Computed values

Within Boltzmann equation in PET-OMat, on a structure that the potential relaxed and DFT didn't, Ni2O3 in C2/m (temperature: 300) (remark: without scattering by spins) is found to have a κL along b at 300 K (BTE, MLIP) of 17.94 W/(m K) and a κph ∥ c (300 K, BTE, ML potential) of 5.52 W/(m K).
MoGeAs in C2/m (temperature: 300) was studied in Boltzmann equation in PET-MAD, on a structure that the potential relaxed and DFT didn't (remark: without scattering by electrons; metallic, and in good metals electrons carry most of the heat; the lattice part leaves out scattering by electrons, so may be too high), where its κL along b at 300 K (BTE, MLIP) equals 12.39 W/(m K) and its κph ∥ c (300 K, BTE, ML potential) equals 10.55 W/(m K).